Crystal & Symmetry & Functional & Result \\
\hline
Ag1 In1 S1 Te1 & Cc & r2SCAN+rVV10 shifted to the HSE06 gap & computed blueshift of the absorption onset from the bandgap 0.15 eV; E$_{onset}$ (direct absorption, α = 10/μm) 2.33 eV; direct optical absorption coefficient α at λ = 589 nm 7.1 per μm; ideal solar cell efficiency η (thickness L = 0.5 μm, direct absorption) 29.6 % \\
As1 Li4 Pu3 S8 & R$\bar{3}$m & r2SCAN shifted to the HSE06 gap & computed blueshift of the absorption onset from the bandgap 0.27 eV; E$_{onset}$ (direct absorption, α = 10/μm) 2.73 eV; direct optical absorption coefficient α at λ = 589 nm 0.00 per μm; ideal solar cell efficiency η (thickness L = 0.5 μm, direct absorption) 15.0 % \\
Rb$_{2}$K$_{2}$HgSb$_{2}$ (rubidium potassium mercury antimonide) & R$\bar{3}$m & r2SCAN+rVV10 shifted to the HSE06 gap & computed blueshift of the absorption onset from the bandgap 0.54 eV; E$_{onset}$ (direct absorption, α = 10/μm) 2.34 eV; direct optical absorption coefficient α at λ = 589 nm 2.0 per μm; ideal solar cell efficiency η (thickness L = 0.5 μm, direct absorption) 17.5 % \\
At1 Br3 In4 & Cmmm & r2SCAN+rVV10 shifted to the HSE06 gap & computed blueshift of the absorption onset from the bandgap 0.19 eV; E$_{onset}$ (direct absorption, α = 10/μm) 2.41 eV; direct optical absorption coefficient α at λ = 589 nm 6.2 per μm; ideal solar cell efficiency η (thickness L = 0.5 μm, direct absorption) 28.1 % \\
NaVMo$_{2}$O$_{8}$ (sodium vanadium molybdenum oxide) & C2/m & r2SCAN+U shifted to the HSE06 gap & computed blueshift of the absorption onset from the bandgap 0.35 eV; E$_{onset}$ (direct absorption, α = 10/μm) 3.86 eV; direct optical absorption coefficient α at λ = 589 nm 0.00 per μm; ideal solar cell efficiency η (thickness L = 0.5 μm, direct absorption) 8.0 % \\
ScVCo$_{2}$Sb$_{2}$ (scandium vanadium cobalt antimonide) & Pmn2$_{1}$ & r2SCAN shifted to the HSE06 gap & computed blueshift of the absorption onset from the bandgap 0.36 eV; E$_{onset}$ (direct absorption, α = 10/μm) 1.65 eV; direct optical absorption coefficient α at λ = 589 nm 47 per μm; ideal solar cell efficiency η (thickness L = 0.5 μm, direct absorption) 22.7 % \\
Ba5Co5O14 & C2 & r2SCAN+U shifted to the HSE06 gap & computed blueshift of the absorption onset from the bandgap 0.15 eV; E$_{onset}$ (direct absorption, α = 10/μm) 2.79 eV; direct optical absorption coefficient α at λ = 589 nm 0.00 per μm; ideal solar cell efficiency η (thickness L = 0.5 μm, direct absorption) 10.4 % \\
MgMo2O4 & Cm & r2SCAN+U shifted to the HSE06 gap & computed blueshift of the absorption onset from the bandgap 1.20 eV; E$_{onset}$ (direct absorption, α = 10/μm) 3.49 eV; direct optical absorption coefficient α at λ = 589 nm 0.087 per μm; ideal solar cell efficiency η (thickness L = 0.5 μm, direct absorption) 6.7 % \\
Ag2MnF8 & C2/m & r2SCAN+U shifted to the HSE06 gap & computed blueshift of the absorption onset from the bandgap 0.05 eV; E$_{onset}$ (direct absorption, α = 10/μm) 2.69 eV; direct optical absorption coefficient α at λ = 589 nm 0.00 per μm; ideal solar cell efficiency η (thickness L = 0.5 μm, direct absorption) 11.2 % \\
Rb2WI2Br4 & I4/mmm & r2SCAN+U+rVV10 shifted to the HSE06 gap & computed blueshift of the absorption onset from the bandgap 1.01 eV; E$_{onset}$ (direct absorption, α = 10/μm) 2.37 eV; direct optical absorption coefficient α at λ = 589 nm 0.59 per μm; ideal solar cell efficiency η (thickness L = 0.5 μm, direct absorption) 12.2 % \\
Rb3Y2US6 & C2/m & r2SCAN+rVV10 shifted to the HSE06 gap & computed blueshift of the absorption onset from the bandgap 0.05 eV; E$_{onset}$ (direct absorption, α = 10/μm) 1.53 eV; direct optical absorption coefficient α at λ = 589 nm 2.3 per μm; ideal solar cell efficiency η (thickness L = 0.5 μm, direct absorption) 27.9 % \\
CH$_{3}$NH$_{3}$SnI$_{3}$ & Pm & r2SCAN+rVV10 shifted to the HSE06 gap & computed blueshift of the absorption onset from the bandgap 0.07 eV; E$_{onset}$ (direct absorption, α = 10/μm) 1.73 eV; direct optical absorption coefficient α at λ = 589 nm 23 per μm; ideal solar cell efficiency η (thickness L = 0.5 μm, direct absorption) 24.2 % \\
La2MgZnSe5 & Cmc21 & r2SCAN shifted to the HSE06 gap & computed blueshift of the absorption onset from the bandgap 0.41 eV; E$_{onset}$ (direct absorption, α = 10/μm) 3.09 eV; direct optical absorption coefficient α at λ = 589 nm 0.85 per μm; ideal solar cell efficiency η (thickness L = 0.5 μm, direct absorption) 16.2 % \\
SrYCuTe3 & Pnma & r2SCAN+rVV10 shifted to the HSE06 gap & computed blueshift of the absorption onset from the bandgap 0.60 eV; E$_{onset}$ (direct absorption, α = 10/μm) 2.90 eV; direct optical absorption coefficient α at λ = 589 nm 2.1 per μm; ideal solar cell efficiency η (thickness L = 0.5 μm, direct absorption) 17.8 % \\
NiAlS$_{2}$ (nickel aluminum sulfide) & I2$_{1}$2$_{1}$2$_{1}$ & r2SCAN shifted to the HSE06 gap & computed blueshift of the absorption onset from the bandgap 0.40 eV; E$_{onset}$ (direct absorption, α = 10/μm) 2.13 eV; ideal solar cell efficiency η (thickness L = 0.5 μm, direct absorption) 16.5 % \\
AuIrS$_{2}$ (gold iridium sulfide) & P6$_{3}$/mmc & r2SCAN shifted to the HSE06 gap & computed blueshift of the absorption onset from the bandgap 0.35 eV; E$_{onset}$ (direct absorption, α = 10/μm) 2.45 eV; direct optical absorption coefficient α at λ = 589 nm 0.00 per μm; ideal solar cell efficiency η (thickness L = 0.5 μm, direct absorption) 11.7 % \\